DFT results

Calculations on trigonal Hf3SnS7Se (P3m1, #156) with rev-vdW-DF2 yield a unit cell volume (12 atoms) of 271.0 Å³.
With mBEEF, we obtain for orthorhombic PbCd2SnSe4 (Pmmm, #47) a unit-cell volume of 206.1 Å³, a number of atoms in the cell of 8 and a volume per atom of 25.76 Å³.
Calculations on orthorhombic BaLaSn2 (Cmcm, #63) with r²SCAN yield a unit cell volume of 579.4 Å³ and a number of formula units Z of 4.
With TPSS, we obtain for tetragonal CdNbPt2 (P4/mmm, #123) a volume of the conventional unit cell of 67.01 Å³, a number of atoms in the cell of 4 and a volume per atom of 16.75 Å³.